ScNiMg in P-62m by LDA → DOS within ~0.2 eV of EF 0.899 states/eV per atom
Ir3CrLa2P4 in P-4m2 by optB88-vdW → DOS within ~0.2 eV of EF 0.391 states/eV per atom, spin polarization around the Fermi energy 12.62 %, largest on-site spin moment 2.495 μB
Mn4V3Si in R-3m by MS-PBEl (remark: doubtful) → DOS within ~0.2 eV of EF 0.408 states/eV per atom, spin polarization around the Fermi energy -92.89 %, largest on-site spin moment 0.947 μB
Pt5CuP in P4/mmm, -2.4% uniaxial strain along [100] by LAK → DOS within ~0.2 eV of EF 0.682 states/eV per atom
NiGaO3 in P63/mmc by WC → DOS within ~0.2 eV of EF 0.270 states/eV per atom, spin polarization around the Fermi energy 99.87 %, largest on-site spin moment 0.790 μB
Al3GaN2Sb2 in P3m1 by PBEsol → DOS within ~0.2 eV of EF 0.289 states/eV per atom
Al2MoTi3 in P-3m1, -0.75% uniaxial strain parallel to [0001] by HSE06 (remark: doubtful: the average over energy may be far from the value at the Fermi level itself, and can even change the other way) → DOS within ~0.2 eV of EF 0.214 states/eV per atom
PtLaGeN in P4/nmm by r2SCAN → DOS within ~0.2 eV of EF 0.389 states/eV per atom
Al5As2Sb3 in R-3m by HSE12 → DOS within ~0.2 eV of EF 0.312 states/eV per atom
W2CoAl3 in R-3m by WC → DOS within ~0.2 eV of EF 0.307 states/eV per atom
CuNiLa2O6, film with its surfaces parallel to the (11-20) planes, ~11 Å thick, outermost O replaced by N by r2SCAN (remark: doubtful) → DOS within ~0.2 eV of EF 0.212 states/eV per atom, spin polarization around the Fermi energy 16.85 %, largest on-site spin moment 1.041 μB
Ga3Co4W in P4/mmm by HSE06 (remark: doubtful: a missing or small moment may come from starting with too little spin, or none) → DOS within ~0.2 eV of EF 0.182 states/eV per atom
Au3NbTa in Cmcm by HSE06 → DOS within ~0.2 eV of EF 0.492 states/eV per atom
NbIr2Ge2 in I4/mmm by rev-vdW-DF2 → DOS within ~0.2 eV of EF 0.498 states/eV per atom
CdSb2 in P-3m1 by WC → DOS within ~0.2 eV of EF 0.422 states/eV per atom, Fermi-surface average of vF 8.890 10⁵ m/s
C15 TiCo2 in Fd-3m, +3% biaxial strain in the (110) plane by MS-PBEl → DOS within ~0.2 eV of EF 1.425 states/eV per atom, energy relative to the unstrained structure 25.52 meV per atom, mean biaxial stress (tension positive) 10.88 GPa